Calculated properties

PBEsol run on CoGa4Al in I4/mcm, (100) surface, no spin finished: work function = 4.30 eV